Simulation summary

* aluminum antimonate (AlSbO₄) in Cmmm, temperature: 300: Boltzmann equation in the hybrid HSE06 mean lattice thermal conductivity in HSE06 at 300 K 43.3 W/(m K), lattice thermal conductivity in its worst direction at 300 K by the Boltzmann equation in HSE06 26.15 W/(m K), ratio of the best direction's lattice thermal conductivity to the worst's at 300 K by the Boltzmann equation in HSE06 2.23, mean width of the phonons, as a share of their frequency, at 300 K by the Boltzmann equation in HSE06 0.79 %, share of the lattice thermal conductivity that is tunnelling between modes at 300 K by the Boltzmann equation in HSE06 0.61 %
* BeAl₂Ta₂O₉ in R3̄c, temperature: 300: Boltzmann equation in the hybrid HSE06 mean lattice thermal conductivity in HSE06 at 300 K 13.2 W/(m K), lattice thermal conductivity in its worst direction at 300 K by the Boltzmann equation in HSE06 12.94 W/(m K), ratio of the best direction's lattice thermal conductivity to the worst's at 300 K by the Boltzmann equation in HSE06 1.06, mean width of the phonons, as a share of their frequency, at 300 K by the Boltzmann equation in HSE06 1.11 %, share of the lattice thermal conductivity that is tunnelling between modes at 300 K by the Boltzmann equation in HSE06 5.22 %